DFT results

[r²SCAN+rVV10 shifted to the HSE06 gap] Rb2PbNp2Se6 (space group C2/m): calculated energy difference ΔE (absorption onset minus band gap) = 0.15 eV, energy at which direct absorption first reaches 10 per micrometre = 2.79 eV, coefficient of direct absorption for 589 nm light = 4.3 per μm, ideal solar conversion efficiency of a 0.5 micron thick PV cell without phonon-assisted absorption = 22.1 %
[r²SCAN+U shifted to the HSE06 gap] Ba3FeGe5O14 (space group C2, No. 5): calculated energy difference ΔE (absorption onset minus band gap) = 2.18 eV, energy at which direct absorption first reaches 10 per micrometre = 5.58 eV, coefficient of direct absorption for 589 nm light = 0.042 per μm, ideal solar conversion efficiency of a 0.5 micron thick PV cell without phonon-assisted absorption = 2.0 %